Simulation summary

Zr3TiO4S4 (space group P4mm) by DFT-HSE06 -> net spin moment 0.00 μB/atom
Fe2Ni8Si (space group C2/m) by DFT-r2SCAN -> site-projected magnetic moment of Fe 3.05 Bohr magnetons, site-projected magnetic moment of Si -0.03 Bohr magnetons
Zr2IrCo (space group R-3m), same cell size and shape as Ti2IrCo by DFT-PBEsol -> calculated band-gap energy 0.00 eV
GeTiS2Te2 (space group P-3m1) by DFT (LDA) (remark: doubtful: it includes the strain energy of another functional's geometry) -> enthalpy of formation -0.52 eV atom⁻¹
Sr3MoO6 (space group C2/m), conduction-band electrons by HSE06 + spin-orbit coupling -> thermoelectric power (TEP) at 600 K with doping of 1e+18 per cubic centimetre -676 uV/K, thermoelectric power (TEP) at 600 K with doping of 1e+19 per cubic centimetre -479 uV/K, thermoelectric power (TEP) at 600 K with doping of 1e+20 per cubic centimetre -290 uV/K, thermoelectric power (TEP) at 600 K with doping of 1e+21 per cubic centimetre -138 uV/K
CsCl-type RhIn, uniaxial strain ∥ [111]: +1% by DFT-r2SCAN -> lattice parameter a 3.214 Å, density ρ 10.89 g/cm^3, mean nearest-neighbor separation 2.775 Å, shortest center-to-vertex distance in the Rh coordination polyhedron 2.775 Å, maximum distance from Rh to its first-shell neighbors 2.807 Å, strain averaged over the two transverse directions -0.293 %; vs expt.: unstrained RhIn (CsCl type (B2), Pm-3m): a = 3.2 Å
Rh2NbGe (space group I4/mmm) by DFT-r2SCAN -> (ρλ)_max (worst transport axis) 14.9 ×10⁻¹⁶ Ω m²
C16H20N10O8Zn (space group P-1) by r²SCAN+rVV10 -> effective hole mass at 16 degrees from the direction perpendicular to the a–c plane 2.1 m_e, effective mass of holes at 17° to the a-axis 30 m_e